{"formula": "ordered Mo0.5W1.5Nb", "sg": "P4/mmm", "xc": "PBEsol", "density of states within about 0.4 eV of the Fermi level [states/eV per atom]": 0.502, "highest zone-centre vibration of the computed cell [cm⁻¹]": 264.5}
{"formula": "ScZrSi", "sg": "P4/nmm", "xc": "HISS", "density of states within about 0.4 eV of the Fermi level [states/eV per atom]": 0.444}
{"formula": "Ge1 Ru2 Si1 Sr1", "sg": "I4mm", "xc": "HISS", "density of states within about 0.4 eV of the Fermi level [states/eV per atom]": 0.159, "energy of mixing from SrRu2Ge2 and SrRu2Si2 in the I4/mmm structure [meV/atom]": -3.233}
{"formula": "alpha-Sn", "case": "Pt substitutional (Pt_Sn), substitution level 1/32", "xc": "LDA", "density of states within about 0.4 eV of the Fermi level [states/eV per atom]": 0.259}